Simulation summary

PET-OMAD-S (machine-learned potential) gives zinc-blende beryllium selenide a unit cell volume of 135.1 Å³ and a number of formula units Z of 4.
PET-OMat-S (machine-learned potential) predicts that UPt4Sn [F-43m] has a unit cell volume of 447.5 Å³ and a number of formula units Z of 4.
r²SCAN gives AlGa₅N₃As₃ [P3m1, #156] a conventional cell volume (12 atoms) of 198.3 Å³ and a volume per atom of 16.53 Å³.
PET-OMAD-S (machine-learned potential) gives Al₂CuTi [R3m, #160] a unit cell volume (hexagonal axes) of 178.0 Å³ and a number of formula units Z of 3.
PET-MAD-S 1.6 (machine-learned potential) gives Zn₅AuPdMg [C2/m, #12] a unit cell volume of 496.7 Å³ and a number of atoms in the cell of 32.
WC predicts that AlAgTa [I4mm, #107] has a unit cell volume (6 atoms) of 98.27 Å³.
SevenNet-0 (machine-learned potential) predicts that Al₃GaIn₂P₆ [P31m, #157] has a unit cell volume (12 atoms) of 270.4 Å³.
PET-MAD-S 1.6 (machine-learned potential) gives anti-La2O3-type Mg₃Sb₂ a volume of the conventional unit cell of 130.5 Å³ and a number of formula units Z of 1.